DFT results

V₂MnIr₃ in P4/mmm was studied in MGGAC (remark: another spin order may be lower), where its total magnetic moment equals 7.59 μB/formula unit.
Na₂O₂·8H₂O in C2/c was studied in r²SCAN, where its magnetic moment equals 0.00 μB/formula unit.
Within optB86b-vdW+SOC, MnRu2Bi in Fm-3m (remark: another spin order may be lower) is found to have a net moment of 4.03 μB per formula unit.
ScZrFe4 in F-43m was studied in r²SCAN, where its magnetic moment equals 6.97 μB/formula unit.